{"formula": "Cs2CO3", "sg": "P63/mmc", "xc": "r2SCAN meta-GGA", "unit cell volume [Å³]": 258.5, "number of atoms in the cell": 12}
{"formula": "TlHS", "sg": "P-1, no. 2", "xc": "r2SCAN+D3(BJ)", "unit cell volume (Z = 2) [Å³]": 140.9}
{"formula": "Bi4S4ICl3", "sg": "P3m1", "xc": "PET-OMat-S+D3(BJ) (machine-learned potential)", "unit cell volume [Å³]": 351.6, "number of formula units Z": 1, "volume per atom [Å³]": 29.30}
{"formula": "Ta3BC3", "sg": "Imm2", "xc": "DFT (PBEsol)", "volume of the conventional unit cell (Z = 2) [Å³]": 144.9}